First-principles data

* La2NiP (Cmcm): r²SCAN+rVV10 orbital-resolved DOS at EF for La 5d (eV⁻¹ per La atom) 0.63, orbital-resolved DOS at EF for La 4f (eV⁻¹ per La atom) 0.051, orbital-resolved DOS at EF for Ni 3d (eV⁻¹ per Ni atom) 0.47, orbital-resolved DOS at EF for P 3p (eV⁻¹ per P atom) 0.049
* trigonal RbInThBr6 (P-31c): r²SCAN+rVV10 electric field gradient Vzz at Rb 1.78 ×10²¹ V/m², η of the EFG at Rb 0.00, Rb quadrupolar coupling constant CQ (absolute value) 5.75 MHz, Rb NQR frequency ν_NQR (highest line) 2.87 MHz, electric field gradient Vzz at In 1.58 ×10²¹ V/m², η of the EFG at In 0.00